Calculated properties

BaMn$_2$O(PO$_4$)$_2$ (space group No. 5), neutral vacant barium site, Ba-rich limit by r2SCAN+U → change of net moment -2 μB
CrP$_2$O$_7$ (space group No. 4), neutral vacant chromium site, Cr-rich limit by r2SCAN+U → change of net moment -2 μB
PbSn3Te4 (space group Cmmm), neutral Te vacancy, site 4i at 0 0.25 0, Te-rich by r2SCAN+rVV10 → change of net moment 0.0 μB
Ru$_2$CrSn (space group No. 225), neutral vacant tin site, Sn-rich limit by r²SCAN (remark: ends as Ru on Sn's site beside a vacancy of Ru) → change of net moment 2.4 μB
Ag$_2$MgSnS$_4$ (space group No. 82), neutral vacant tin site, Sn-rich limit by r²SCAN → change of net moment 0.0 μB
BaAg$_2$GeS$_4$ (space group No. 121), neutral vacant germanium site, Ge-rich limit by r²SCAN → change of net moment 0.0 μB
cadmium germanium phosphide chalcopyrite, neutral vacant germanium site, Ge-rich limit by r²SCAN (remark: ends as P on Ge's site beside a vacancy of P) → change of net moment 0.0 μB